Calculated properties

When W incorporated on the Ta sublattice in Sr2ScTaO6 (P21/c, no. 14) is calculated with r²SCAN with HSE06 band edges (remark: further charges may be stable), the number of unpaired electrons in the +1 charge state is 0.00, the number of unpaired electrons in the 0 charge state is 1, the number of unpaired electrons in the -1 charge state is 2 and the number of unpaired electrons in the -2 charge state is 3.